Calculated properties

Calculations on σ-Ta2Al in P42/mnm (at 300 K) with r²SCAN yield a median group velocity v_g of the heat carriers in the most thermally resistive direction of 1.9 km/s and a median lifetime of heat-carrying phonons along the direction of lowest thermal conductivity of 57 ps.

With r²SCAN, we obtain for Y4Rh2Au in R-3m a Re ε_r at 633 nm wavelength of -4.8 and an optical dielectric constant (imaginary part, 633 nm) of 15.

Calculations on Ti2NiZn2 in P4/nmm with r²SCAN yield a ρ × λ (worst axis) of 82.3 ×10⁻¹⁶ Ω m².

Calculations on RuSbSc4 in P21/m, monoclinic with r²SCAN yield a mean Bader effective charge Q_B of Sc of 1.22 e, a mean Bader effective charge Q_B of Ru of -2.83 e and a mean Bader effective charge Q_B of Sb of -2.06 e.

Calculations on CeHfO8Ti2 in I-4, tetragonal with r²SCAN yield a hull distance of 51 meV atom⁻¹, an atomization energy per atom of 7.03 eV atom⁻¹, a density of 6.58 g/cm3 and a spin-orbit-corrected formation energy per atom of -3.492 eV atom⁻¹.

Calculations on Hg3SSe2Tl6 in C2/m, monoclinic with r2SCAN+rVV10 yield a nearest-neighbour Tl–S distance of 2.96 Å, a nearest-neighbour Tl–Se distance of 3.07 Å and a nearest-neighbour Hg–Tl distance of 3.18 Å.

Calculations on Cs2Rb2BeP2 in R-3m with r2SCAN+D4 yield an average electron effective mass of 0.33 m₀.

With HSE, we obtain for Al2Co7 in P-3m1, trigonal (remark: doubtful) a mean atomic volume of 12 A^3/atom.

With r2SCAN+SOC, we obtain for Ir2SiZn in P4/mmm, tetragonal a mean atomic volume of 13 A^3/atom.

Calculations on Nb3Sb in Pm-3n, cubic (+2% uniaxial strain along [001]) with GGA-PBEsol yield a density of states within about 0.2 eV of the Fermi energy of 0.576 states/eV per atom, an E(ε) − E(0) of 5.915 meV atom⁻¹ and a uniaxial normal stress (compression negative) of 5.426 GPa.

With r2SCAN+rVV10, we obtain for amorphous Zn42Sn27Ge18Al13 oxide (remark: a learned potential made the glass) an average Born effective charge of Al of 2.86 e, an average Born effective charge of Ge of 3.45 e, an average Born effective charge of O of -1.98 e, an average Born effective charge of Sn of 3.96 e and an average Born effective charge of Zn of 2.19 e.

Calculations on FeGeRuTi in F-43m, cubic (+1.5% uniaxial strain along [001]) with HSE yield a min. optical phonon freq. at Γ (imag. as negative) of 221.1 1/cm.

Calculations on DySb in Fm-3m with HSE yield an intrinsic Seebeck coefficient at 300 K with DOS scattering of -1 μV/K, an intrinsic Seebeck coefficient at 600 K with DOS scattering of -3 μV/K and an intrinsic Seebeck coefficient at 900 K with DOS scattering of -4 μV/K.

Calculations on Na on As's site in Na3AsS3 in P213 with r2SCAN with HSE06 band edges yield a number of unpaired electrons (q = +2) of 0.00, a number of unpaired electrons (q = 0) of 0.00, a number of unpaired electrons (q = -1) of 1 and a number of unpaired electrons (q = -2) of 0.00.

Calculations on Ag3Au4Mg2 in C2/m, monoclinic with r²SCAN yield an EFG V_zz (Mg) of 0.47 ×10²¹ V/m², an EFG asymmetry parameter η at the Mg site of 0.34, an abs(C_Q) for Mg of 2.26 MHz and a highest NQR transition frequency for Mg of 0.663 MHz.

With r²SCAN, we obtain for MoSi2-type PdTi2 (1 0 1) in I4/mmm, tetragonal (Ti-terminated, with Pd beneath) a displacement of surface titanium atoms away from the middle of the slab of -0.17 Å.